Simulation summary

Calculations on TiV2O4 (No. 227) (start: r²SCAN) with spin-polarised G0W0@r2SCAN (with PBEsol+U's spin-orbit coupling added) yield an E_g (r²SCAN+G₀W₀+SOC) of 1.38 eV, a CBM spin splitting (G0W0+SOC, r²SCAN starting point) of 0.00 eV and a r2SCAN+G0W0+SOC separation between the conduction band edge and the lowest unoccupied d state of 0.00 eV.